We ran r2SCAN meta-GGA on ScInAl2 (P4/mmm) and found that its interband ε2 (0.5 eV) is 5.4, its interband ε2 (0.75 eV) is 9.9, its interband ε2 (1 eV) is 15, its interband ε2 (1.25 eV) is 17, its interband ε2 (1.5 eV) is 28 and its interband ε2 (2 eV) is 41. We ran r2SCAN meta-GGA on LaRh2SnGe (P4/nmm) and found that its interband ε2 (3 eV) is 11 and its interband ε2 (5 eV) is 8.7. We ran r2SCAN meta-GGA on Ba$_2$Cu$_2$AsP (No. 187) and found that its interband ε2 (0.5 eV) is 0.88, its interband ε2 (0.75 eV) is 0.06, its interband ε2 (1 eV) is 0.83, its interband ε2 (1.25 eV) is 2.2, its interband ε2 (1.5 eV) is 3.5 and its interband ε2 (2 eV) is 13. When YCo$_3$Cu$_2$ (No. 191) is calculated with r2SCAN meta-GGA, the interband ε2 (0.5 eV) is 51, the interband ε2 (0.75 eV) is 47, the interband ε2 (1 eV) is 47, the interband ε2 (1.25 eV) is 33, the interband ε2 (1.5 eV) is 25 and the interband ε2 (2 eV) is 25. We ran r2SCAN meta-GGA on MgPd$_3$Zn$_3$ (No. 166) and found that its interband ε2 (0.5 eV) is 92, its interband ε2 (0.75 eV) is 66, its interband ε2 (1 eV) is 38, its interband ε2 (1.25 eV) is 28, its interband ε2 (1.5 eV) is 18 and its interband ε2 (2 eV) is 7.9. We ran r2SCAN meta-GGA on NdRhSi$_3$ (No. 107) and found that its interband ε2 (3 eV) is 18 and its interband ε2 (5 eV) is 9.3. We ran r2SCAN meta-GGA on Y$_2$Pt$_4$Al$_3$Sn (No. 115) and found that its interband ε2 (0.5 eV) is 78, its interband ε2 (0.75 eV) is 74, its interband ε2 (1 eV) is 43, its interband ε2 (1.25 eV) is 27, its interband ε2 (1.5 eV) is 20 and its interband ε2 (2 eV) is 12. When Sr$_2$CaAu$_4$Al$_3$ (No. 115) is calculated with r2SCAN meta-GGA, the interband ε2 (0.5 eV) is 80, the interband ε2 (0.75 eV) is 73, the interband ε2 (1 eV) is 35, the interband ε2 (1.25 eV) is 27, the interband ε2 (1.5 eV) is 25 and the interband ε2 (2 eV) is 12.